orthorhombic Fe5 P3 Y1 (001) (Pnma)
functional: DFT (r2SCAN)
workfunction: 4.0 eV

PbTa3S6 (P63/mcm), (0001) surface
functional: DFT (r2SCAN)
workfunction: 3.7 eV